[GGA-PBEsol] tetragonal GaPPd2Sr (I4mm, no. 107): conventional cell volume (10 atoms) = 183.4 Å³, volume per atom = 18.34 Å³
[BLYP] monoclinic LaO4Ta (P2/c, no. 13): volume of the unit cell = 175.0 Å³, number of atoms in the cell = 12
[GGA-PBEsol] trigonal C3TaWZr (P3m1, no. 156): unit cell volume = 67.08 Å³, number of atoms in the cell = 6
[GGA-PBE] cubic AgBr6Cs2Y (Fm-3m, no. 225): unit cell volume (Z = 4) = 1427 Å³
[GGA-PBEsol] orthorhombic Ge2NiPd (Pmn2_1, no. 31): unit cell volume (Z = 2) = 116.5 Å³, volume per atom = 14.56 Å³
[GGA-PBEsol] monoclinic Ca4CuO6Zn (C2/m, no. 12): volume of the conventional unit cell (24 atoms) = 298.4 Å³
[rigid-ion Morse (force field)] SnSiO4 (Cc) (remark: doubtful: it relaxed to a cell whose proportions differ from the given one's by over 8%): cell volume V = 395.2 Å³, number of formula units Z = 4, volume per atom = 16.47 Å³
[r²SCAN] La2CdO2 (I4/mmm): conventional cell volume = 228.8 Å³, number of formula units Z = 2
[optB88-vdW] tetragonal Pt3Zr (I4/mmm, no. 139): volume of the conventional unit cell = 134.1 Å³, number of formula units Z = 2
[GGA-PBEsol] MnPt5Fe2 (I4/mmm) (remark: not the ground state): cell volume = 225.3 Å³, number of formula units Z = 2, volume per atom = 14.08 Å³
[r²SCAN] orthorhombic O4PSc (Cmcm, no. 63): unit cell volume = 255.1 Å³, number of atoms in the cell = 24
[r2SCAN+rVV10] trigonal Ge2Sb2Te5 (P3m1, no. 156): unit cell volume = 271.4 Å³, number of atoms in the cell = 9
[GGA-PBEsol] tetragonal BiScTe (P4/nmm, no. 129): unit cell volume (Z = 2) = 158.5 Å³, volume per atom = 26.42 Å³
[r²SCAN] tetragonal Ag2GaMg (P4/mmm, no. 123): unit cell volume = 69.04 Å³, number of atoms in the cell = 4, volume per atom = 17.26 Å³
[r2SCAN+rVV10] orthorhombic CoCrNb (Imma, no. 74): unit cell volume (12 atoms) = 155.2 Å³
[r2SCANh] BiInTe (P-3m1): cell volume V (Z = 2) = 227.8 Å³